First-principles data

Zn₂VN₃ (zinc vanadium nitride) in Cmc2₁, no. 36 (temperature: 300, grain: 20) was studied in Boltzmann equation in PET-MAD, on a structure that the potential relaxed and DFT didn't, where its mean lattice thermal conductivity in grains of 20 nm at 300 K by the Boltzmann equation in a learned potential equals 4.71 W/(m K).